Calculated properties

MoPt2-type VNi2, +1.6% biaxial strain in the (010) plane, other dimensions held by MACE-MPA-0 (machine-learned potential) → E_strained − E_unstrained 7.696 meV per atom, mean in-plane stress σ∥ (positive = tensile) 6.356 GPa
tetragonal Na2AlH5 [P4/mmm, #123], +2.4% biaxial strain in the (110) plane by SevenNet-0 (machine-learned potential) → E_strained − E_unstrained 1.852 meV per atom, mean in-plane stress σ∥ (positive = tensile) 1.045 GPa
Ni2GeS4 [Fd-3m], +1.5% biaxial strain in the (001) plane by PET-OMat-S (machine-learned potential) → E_strained − E_unstrained 0.888 meV per atom, mean in-plane stress σ∥ (positive = tensile) 0.617 GPa
rhombohedral In5NP4 [R3m, #160], +1.5% uniaxial strain along [0001] by DFT-r2SCAN → E_strained − E_unstrained 2.001 meV per atom, axial stress under uniaxial loading (tensile positive) 1.826 GPa
rhombohedral Sb2ScAlO6 [R3m, #160], +1.5% shear strain between [1-100] and [0001] by DFT-PBEsol → E_strained − E_unstrained 0.216 meV per atom, tangential stress 0.362 GPa
triclinic Li4In2Al2Se3S5 [P1, #1], -0.5% biaxial strain in the (100) plane by PET-OMAD-S (machine-learned potential) → E_strained − E_unstrained 0.272 meV per atom, mean in-plane stress σ∥ (positive = tensile) -0.399 GPa
orthorhombic Be2PN3 [Cmc21, #36], -0.75% uniaxial strain along [001] by MACE-MPA-0 (machine-learned potential) → E_strained − E_unstrained 0.740 meV per atom, axial stress under uniaxial loading (tensile positive) -4.000 GPa
orthorhombic strontium stannate [Imma, #74], +3.6% uniaxial strain along [010], other dimensions held by PBEsol+D3(BJ) → E_strained − E_unstrained 12.85 meV per atom, axial stress under uniaxial loading (tensile positive) 8.147 GPa
Nb2O5 [C2/m], +1.5% shear strain between [001] and [010] by DFT-PBEsol → E_strained − E_unstrained 0.230 meV per atom, tangential stress 0.278 GPa
montroydite (mercuric oxide) [Pnma, #62], -1.5% uniaxial strain along [100] by rev-vdW-DF2 → E_strained − E_unstrained 0.990 meV per atom, axial stress under uniaxial loading (tensile positive) -1.241 GPa
Mo [Im-3m], +2.4% uniaxial strain along [001] by SG4 (remark: doubtful) → E_strained − E_unstrained 11.33 meV per atom
LiNbO3-type zinc metastannate [R3c, #161], +1.5% uniaxial strain along [1-100] by DFT-r2SCAN → E_strained − E_unstrained 1.860 meV per atom, axial stress under uniaxial loading (tensile positive) 3.523 GPa
orthorhombic In2TeSe [Fmmm, #69], -0.75% biaxial strain in the (010) plane by vdW-DF-cx → E_strained − E_unstrained 0.680 meV per atom, mean in-plane stress σ∥ (positive = tensile) -0.512 GPa
Ta11Cr [Cmmm], +1.6% biaxial strain in the (001) plane by MACE-MPA-0 (machine-learned potential) → E_strained − E_unstrained 5.851 meV per atom, mean in-plane stress σ∥ (positive = tensile) 3.166 GPa
β-cristobalite silica [I-42d, #122], +0.8% biaxial strain in the (001) plane by MS2 → E_strained − E_unstrained 0.050 meV per atom, mean in-plane stress σ∥ (positive = tensile) 0.337 GPa
trigonal MgHg5Te6 [P3m1, #156], +0.5% uniaxial strain along [11-20] by DFT-r2SCAN → E_strained − E_unstrained 0.079 meV per atom, axial stress under uniaxial loading (tensile positive) 0.160 GPa
Ba3CaTa2O9 [P-3m1], +4.5% shear strain between [1-100] and [11-20] by CHGNet 0.3.0 (machine-learned potential) → E_strained − E_unstrained 5.079 meV per atom, tangential stress 2.377 GPa
tetragonal SrAgSCl [P4/nmm, #129], +2.4% uniaxial strain along [001], other dimensions held by DFT-r2SCAN → E_strained − E_unstrained 2.508 meV per atom, axial stress under uniaxial loading (tensile positive) 1.427 GPa
HfV3O6 [R-3], -2.4% biaxial strain in the (0001) plane, other dimensions held by DFT-r2SCAN (remark: doubtful: two programs disagree under PBEsol) → E_strained − E_unstrained 16.87 meV per atom
Cu4Ag2Al9 [C2/m], +1.5% uniaxial strain along [010] by CHGNet 0.3.0 (machine-learned potential) → E_strained − E_unstrained 0.613 meV per atom, axial stress under uniaxial loading (tensile positive) 0.851 GPa
rhombohedral MgZnO2 [R3m, #160], +1% biaxial strain in the (0001) plane by DFT-PBEsol → E_strained − E_unstrained 1.711 meV per atom, mean in-plane stress σ∥ (positive = tensile) 2.502 GPa
tetragonal ScInAl2N4 [P-4m2, #115], +0.8% biaxial strain in the (001) plane by PET-OMat-S (machine-learned potential) → E_strained − E_unstrained 0.936 meV per atom, mean in-plane stress σ∥ (positive = tensile) 1.482 GPa
orthorhombic HfSnO4 [Pmn21, #31], +2% uniaxial strain along [001] by PET-OMAD-S (machine-learned potential) → E_strained − E_unstrained 1.766 meV per atom, axial stress under uniaxial loading (tensile positive) 2.506 GPa
trigonal TiSn2Pt2Se10 [P3m1, #156], +1.2% uniaxial strain along [1-100] by vdW-DF2 (remark: doubtful: the cells may differ in a second way, such as a distortion that only some of them made, so their differences needn't come from the stated change) → E_strained − E_unstrained 0.038 meV per atom, axial stress under uniaxial loading (tensile positive) 0.789 GPa